C10H17N5O5 (P21, No. 4) by r²SCAN + spin-orbit coupling → spin-orbit-induced spin splitting in the valence band 0.00 meV, conduction-electron spin splitting 0.00 meV
C14H12Ag2N2O4 (C2/c, No. 15) by r²SCAN+rVV10 → Ag-site Vzz 15.6 ×10²¹ V/m², silver electric field gradient (EFG) asymmetry parameter 0.66, N-site Vzz -7.95 ×10²¹ V/m², nitrogen electric field gradient (EFG) asymmetry parameter 0.39, magnitude of the N quadrupole coupling constant 3.93 MHz, highest N NQR frequency 3.33 MHz